DFT results

With DFT (r2SCAN), we obtain for ordered Ba0.5Sr2.5Au2 [#12] an electrons per atom (filled shells, Ba 5p) of 6.0, a band centre from the Fermi level (filled shells, Ba 5p) of -14.24 eV, an electrons per atom (filled shells, Au 5d) of 9.9 and a band centre from the Fermi level (filled shells, Au 5d) of -4.62 eV.
With DFT (r2SCAN), we obtain for Sm2SiO4Te [#57] a field gradient Vzz (Si) of 2.37 ×10²¹ V/m², a field gradient's asymmetry (Si) of 0.13, a field gradient Vzz (Te) of 6.96 ×10²¹ V/m² and a field gradient's asymmetry (Te) of 0.09.
Calculations on electrons in zinc-blende BeSe [#216] with HSE06 + spin-orbit coupling yield a Seebeck coefficient at 600 K (doping 1e+18 per cm³) of -555 μV/K, a Seebeck coefficient at 600 K (doping 1e+19 per cm³) of -358 μV/K, a Seebeck coefficient at 600 K (doping 1e+20 per cm³) of -173 μV/K and a Seebeck coefficient at 600 K (doping 1e+21 per cm³) of -51 μV/K.
With DFT (r2SCAN), we obtain for CsCO2N6 [#14] an elastic constant (C11) of 24.5 GPa, an elastic constant (C12) of 12.3 GPa, an elastic constant (C13) of 15.8 GPa, an elastic constant (C22) of 18.7 GPa, an elastic constant (C23) of 3.8 GPa and an elastic constant (C33) of 24.5 GPa.
With r2SCAN + spin-orbit coupling, we obtain for LaAlSe2 [Pm] a valence spin splitting of 44 meV and a conduction spin splitting of 10 meV.
With DFT (r2SCAN), we obtain for Sn7Ca [#225] a field gradient Vzz (Ca) of 0.00 ×10²¹ V/m².
Calculations on NaRb2BP2 [#12] with r2SCAN+rVV10 yield a field gradient Vzz (Na) of 0.60 ×10²¹ V/m², a field gradient's asymmetry (Na) of 0.56, a quadrupole coupling size (Na) of 1.50 MHz and a highest NQR line (Na) of 0.789 MHz.
With DFT (r2SCAN), we obtain for V3GeN [#38] (nonmagnetic calculation) a volume of 12 Å³ per atom.
With HSE06 + spin-orbit coupling, we obtain for the junction between Ge and Si0.375Ge0.625 on Ge(110) an electron barrier from the first layer into the second of -0.056 eV, a hole barrier from the first layer into the second of 0.243 eV, a theoretical first layer's gap of 0.716 eV and a theoretical second layer's gap of 0.903 eV.
Calculations on SnCa6O8 [#225] with DFT (r2SCAN) yield an electronic permittivity of 3.35, an ionic permittivity of 7.74, a refractive index of 1.83, a birefringence of 0.000, a reflectance below the gap of 0.086 and an electronic polarisability of 22.6 Å³ per formula unit.
Calculations on BiYNa2Se4 [#10] (in the unit cell of Na2AcBiSe4) with DFT (r2SCAN) (remark: without LO-TO splitting) yield a highest zone-center phonon of 184 cm⁻¹.
With r2SCAN+rVV10, we obtain for C3H7NO5 [P21/c] a nearest neighbours (H–O) of 0.98 Å, a nearest neighbours (H–N) of 1.03 Å, a nearest neighbours (C–H) of 1.10 Å and a nearest neighbours (C–O) of 1.22 Å.
Calculations on Hf(0001)/ThO2(111) (fluorite structure) with r2SCAN+rVV10 (remark: this method failed a lab check: a work of adhesion's change between two substrates) yield a work of separation of 1.56 J/m², a work of adhesion (at most twice the metal's surface energy) of 1.56 J/m² and a contact angle of 106 degrees.
Calculations on Rb3CuCd2Cl9 [C2/m] with r2SCAN+U+rVV10 yield an energy above hull of 28 meV/atom and a density of 3.65 g/cm³.
Calculations on BaIn(BO3)F2 [P63/m] with DFT (r2SCAN) yield a field gradient Vzz (O) of 5.57 ×10²¹ V/m², a field gradient's asymmetry (O) of 0.11, a quadrupole coupling size (O) of 3.45 MHz, a highest NQR line (O) of 1.03 MHz, a field gradient Vzz (F) of 5.43 ×10²¹ V/m² and a field gradient's asymmetry (F) of 0.00.
With r2SCAN + spin-orbit coupling, we obtain for holes in CaAgAs [P-62m] (remark: The undoped crystal's own electrons and holes change the coefficient by 10 μV/K or more up to 10¹⁸ per cm³ at 300 K, up to 10¹⁹ at 600 K and up to 10¹⁹ at 900 K, and the second set's often at heavier doping and lower temperature too. Those values hang on the gap, and on giving electrons and holes the same relaxation time. r2SCAN usually makes a gap too narrow. HSE06 gives these bands a gap of 0.07 eV) a Seebeck coefficient at 900 K (doping 1e+18 per cm³) of 31 μV/K, a Seebeck coefficient at 900 K (doping 1e+19 per cm³) of 70 μV/K and a Seebeck coefficient at 900 K (doping 1e+20 per cm³) of 96 μV/K.
Calculations on CuCo3 [#187] (+0.8% (0001) biaxial strain) with DFT-PBEsol yield a density of states within about 0.2 eV of the Fermi level of 0.990 states/eV per atom, a mean Fermi velocity of 2.743 10⁵ m/s, a spin polarisation near the Fermi level of -65.06 %, a largest spin moment on one atom of 1.571 μB, an energy relative to the unstrained cell of 1.842 meV/atom and a mean in-plane stress, positive in tension of 3.557 GPa.
Calculations on holes in BaGeO3 [#19] with r2SCAN + spin-orbit coupling (remark: The holes are so heavy that they may hop rather than move in bands, which the calculation assumes) yield a highest power factor over relaxation time (300 K) of 15 ×10¹⁰ W/(m K² s), a highest power factor over relaxation time (600 K) of 16 ×10¹⁰ W/(m K² s) and a highest power factor over relaxation time (900 K) of 15 ×10¹⁰ W/(m K² s).
Calculations on Ag7Zn3Al2 [P-1] with DFT (r2SCAN) yield a states at the Fermi level per eV per atom of its element (Ag 4d) of 0.040, a states at the Fermi level per eV per atom of its element (Zn 3d) of 0.006 and a states at the Fermi level per eV per atom of its element (Al 3p) of 0.41.
With DFT (r2SCAN), we obtain for Sc4Co3Cu [P4/mmm] a log moment slope with log volume of 1.79 and a hydrostatic bulk modulus of 98.9 GPa.
With DFT (r2SCAN), we obtain for Sn4InPd3La2 [#115] a formation energy of -0.8 eV per atom.
Calculations on Pd4PtAu [P4/mmm] with r2SCAN + spin-orbit coupling yield a magnetic anisotropy constant of 3.88 MJ/m³, a magnetic anisotropy field of 47 T, a magnetic hardness parameter of 10.72 and a spin magnetisation of 0.21 T.
With HSE06 + spin-orbit coupling, we obtain for Ir4LaB4 [#86] a undoped Seebeck coefficient (a, 300 K) of -20 μV/K, a undoped Seebeck coefficient (a, 600 K) of -36 μV/K, a undoped Seebeck coefficient (a, 900 K) of -42 μV/K, a undoped Seebeck coefficient (c, 300 K) of 14 μV/K, a undoped Seebeck coefficient (c, 600 K) of 23 μV/K and a undoped Seebeck coefficient (c, 900 K) of 33 μV/K.
Calculations on Pt3Ni [#166] with DFT (r2SCAN) yield a volume of 14 Å³ per atom.